{"formula": "NbNO", "sg": "I41md, #109", "xc": "PBEsol", "volume of the unit cell [Å³]": 155.9, "number of formula units Z": 4, "volume per atom [Å³]": 12.99}